Simulation summary

r2SCAN predicts that cubic Co4TiY in F-43m has a ΔH_f of -0.09 eV per atom.
r2SCAN predicts that rhombohedral AgAuMg4Pd2 in R-3m (remark: metallic, and in good metals electrons carry most of the heat) has a bulk/shear modulus ratio of 2.82, a longitudinal sound velocity of 4.21 km/s, a transverse wave speed c_T of 2.06 km/s, an average speed of sound of 2.32 km/s, a T_D of 270 K and a κ_min of 0.71 W/(m·K).
r2SCAN gives rhombohedral Al7Cu2Hf3 in R-3m a nearest-neighbour Cu–Al distance of 2.47 Å, a distance between nearest aluminum atoms of 2.57 Å, a nearest-neighbour Hf–Al distance of 3.03 Å and a nearest-neighbour Hf–Cu distance of 3.03 Å.
r2SCAN gives orthorhombic Li3Na3Po2Te in Imm2 (+0.75% uniaxial deformation along [001]) a lowest Γ-point phonon frequency excluding acoustic modes (imaginary reported as negative) of 43.64 cm-1, an average ε_∞ of 4.605 and a directionally averaged long-wavelength refractive index of 2.146.
r2SCAN predicts that rhombohedral HgO24P6Zr4 in R-3 has an average Hg Bader charge of 1.26 e, an average Zr Bader charge of 2.82 e, an average P Bader charge of 3.91 e and an average O Bader charge of -1.50 e.
r2SCAN+U gives MgNiTi2O6 in R3 a magnetic moment of 0.00 Bohr magnetons per atom.
BLYP gives trigonal In3NiPd2 in P3m1 a density of states within about 0.2 eV of the Fermi energy of 0.484 states/eV per atom.
r2SCAN gives tetragonal Ba2CuO6W in I4/mmm an elastic shear modulus of 64.3 GPa, an elastic modulus of 165 GPa, a Poisson's ratio σ of 0.29, a mass density of 7.61 g/cm3, a bulk modulus under hydrostatic loading of 119 GPa and a universal elastic anisotropy index of 0.62.
HSE06 predicts that tetragonal HgPbTe3Zn in I4mm (P = 4 GPa) has a calculated E_gap of 0.00 eV.
HSE06 gives alluaudite Fe3Na2O12P3 a calculated min. direct gap of 1.09 eV.
r2SCAN+U gives Ca2CrAsO6 in P21/m a T_N of 75 K, a mean-field transition temperature T_MF of 185 K, an asymptotic Curie temperature of -144 K, an energy span of the magnon dispersion of 36 meV, a maximum spin wave speed c_max of 17 km/s and a lowest magnon velocity of 5.3 km/s.
r2SCAN+rVV10 gives monoclinic Br2ClIr in C2/m a calculated min. direct gap of 1.92 eV and a calculated band gap with SOC of 1.82 eV.
r2SCAN+rVV10 predicts that a rhombohedral AlGaSb2(01-15) slab in R3m (remark: may be polar) has a surface energy of 0.90 J/m².
r2SCAN predicts that orthorhombic Pd3Sr3Zn2 in Cmcm has an EFG V_zz (Zn) of 2.65 ×10²¹ V/m², a (V_xx − V_yy)/V_zz at the Zn site of 0.28, an absolute value of the nuclear quadrupole coupling constant of zinc of 7.81 MHz and a highest nuclear quadrupole resonance frequency of zinc of 2.31 MHz.
r2SCAN gives YAg4In in F-43m a 4d-projected local density of states at the Fermi level per eV per yttrium atom of 0.12, a 4d-projected local density of states at the Fermi level per eV per silver atom of 0.007, a 5s-projected local density of states at the Fermi level per eV per indium atom of 0.003 and a 5p-projected local density of states at the Fermi level per eV per indium atom of 0.14.
SevenNet-l3i5 (machine-learned potential) predicts that hexagonal CNbRuW in P-6m2 has a lowest Γ-point phonon frequency excluding acoustic modes (imaginary reported as negative) of 30.70 cm-1.
r2SCAN gives hexagonal Ge2In3La3Ru in P-62m an average La Bader charge of 1.39 e, an average Ru Bader charge of -1.15 e, an average In Bader charge of -0.07 e and an average Ge Bader charge of -1.40 e.
r2SCAN gives MnNi6In in P4/mmm a local magnetic moment on Mn of 3.53 μ_B and a local magnetic moment on In of -0.03 μ_B.
r2SCAN+rVV10 predicts that orthorhombic NiTaTe5 in Cmcm has a ⟨V_Bader⟩(Ni) of 12.4 Å^3, a ⟨V_Bader⟩(Ta) of 14.7 Å^3 and a ⟨V_Bader⟩(Te) of 31.9 Å^3.
r2SCAN predicts that orthorhombic Ca3Ga2P4 in Pnnm has an elastic shear modulus of 39.0 GPa, an elastic modulus of 95.3 GPa, a Poisson's ratio σ of 0.22, a mass density of 3.21 g/cm3, a bulk modulus under hydrostatic loading of 53.5 GPa and a universal elastic anisotropy index of 0.75. As measured, Ca3Ga2P4 (monoclinic, C2/c) has a density of 3.174 g/cm³ (single crystal, 200 K, X-ray density).
r2SCAN with HSE06 band edges predicts that Er on the Hf site in orthorhombic Er2HfS5 in Pnma (remark: further charges may be stable) has a number of unpaired non-4f electrons (q = 0) of 1 and a number of unpaired non-4f electrons (q = -1) of 0.00.
mBEEF predicts that zinc-blende GeSi (under uniaxial strain of +2.25% in the [110] direction, other dimensions fixed) has a calculated E_gap of 0.93 eV. In experiments on Si0.5Ge0.5 (alloy, amorphous), the optical gap is 1.45 eV (film, hydrogenated a-Si,Ge:H, about 50 at.% Ge, glow discharge, Tauc plot).
r2SCAN+rVV10 predicts that monoclinic CrKP2Se7 in C2 has an EFG V_zz (K) of 1.45 ×10²¹ V/m², a (V_xx − V_yy)/V_zz at the K site of 0.75, an absolute value of the nuclear quadrupole coupling constant of potassium of 2.12 MHz, a highest nuclear quadrupole resonance frequency of potassium of 1.15 MHz, an EFG V_zz (Cr) of -0.83 ×10²¹ V/m² and a (V_xx − V_yy)/V_zz at the Cr site of 0.27.
r2SCAN gives tetragonal AgGe2LaZn in I-4m2 an ε′(633 nm) of 4.8 and an imaginary permittivity ε″ at 633 nm of 17.